Computed values

Compound, Symmetry, Case, Theory, Remark, Result
SnTa2TiO8, P2/m, at 7.5 GPa, SevenNet-l3i5 (machine-learned potential), -, volume 11.7 Å³/atom
Ag2HgSnS4, "I-42m, tetragonal", -, DFT (LDA), doubtful: it includes the strain energy of another functional's geometry, formation energy -0.28 eV/atom
In3HfF9, Cc, -, r²SCAN shifted to the HSE06 gap, -, refractive index at long wavelengths 1.73; electronic permittivity 2.99; refractive index at 589 nm 1.83; birefringence at long wavelengths 0.230; birefringence at 589 nm 0.362; Abbe number 7.3
In2TiO5, Pnma, interstitial Ti, r²SCAN with HSE06 band edges, further charges may be stable, emission width at 300 K (hole capture at charge +3) 0.64 eV
Ni3CoSe8, C2/m, -, r²SCAN+rVV10, -, reflectance (450 nm) 58 %; reflectance (550 nm) 57 %; reflectance (633 nm) 58 %; reflectance (650 nm) 58 %
Sr2Sc4As3O2, "I4/mmm, tetragonal", -, DFT-r2SCAN, -, interband ε2 (0.5 eV) 15; interband ε2 (0.75 eV) 17; interband ε2 (1 eV) 7.5; interband ε2 (1.25 eV) 10; interband ε2 (1.5 eV) 9.6; interband ε2 (2 eV) 2.5
Hg2ZnSe3, "Cc, monoclinic", -, r²SCAN+rVV10, -, mean phonon frequency (Hg) 58 cm-1; mean phonon frequency (Zn) 142 cm-1; mean phonon frequency (Se) 151 cm-1
a-SiO2/largely crystalline HfO2 stack with a dipole layer of 50% Gd/50% La oxide, -, -, DFT-r2SCAN, a learned potential made the glass, threshold shift -0.617 V; added thickness 2.789 Å; energy per cation from its crystalline oxide -0.343 eV
WNi3Pd2, "Cmmm, orthorhombic", -, DFT-r2SCAN, -, absorption of a small sphere in water (400 to 700 nm) 8.3 μm²/μm³; absorption of a small sphere in water (700 to 1350 nm) 2.6 μm²/μm³
LaPdBi, "F-43m, cubic", Te replacing Bi, r²SCAN+rVV10 with HSE06 band edges, -, transition level above valence band (+1/0) 0.46 eV; transition level below conduction band (+1/0) 0.01 eV
MoTeO6, R-3, -, DFT-r2SCAN, -, "electrons per atom (filled shells, Mo 4d) 3.3; band centre from the valence band top (filled shells, Mo 4d) -4.29 eV; electrons per atom (filled shells, Te 5s) 0.6; band centre from the valence band top (filled shells, Te 5s) -9.77 eV; electrons per atom (filled shells, Te 5p) 1.1; band centre from the valence band top (filled shells, Te 5p) -5.81 eV"
Ga7Te10, "R32, rhombohedral", -, DFT-HSE06, -, undoped Seebeck coefficient with scattering by density of states (900 K) -369 μV/K
K3DyF6, "P2_1/c, monoclinic", -, DFT-HSE06, 4f levels left out, calculated least direct gap 8.80 eV; calculated band gap with spin-orbit coupling 8.70 eV
BaCo3(P2O7)2, "P2_1/c, monoclinic", -, r²SCAN+U, without LO-TO splitting, highest zone-center phonon frequency 1209 cm-1
Ta4RhIr3, "Pmmm, orthorhombic", -, DFT-r2SCAN, -, states at Fermi level with spin-orbit coupling 0.72 per eV per atom; cohesive energy with spin-orbit coupling 7.43 eV/atom
zinc-blende ZnTe, -, "Hf replacing Zn, doped with 12.5% hafnium", DFT-r2SCAN, -, lattice constant a 6.191 Å; mean distance from the doped site to its 4 nearest neighbours 2.781 Å; change in volume per atom 3.833 %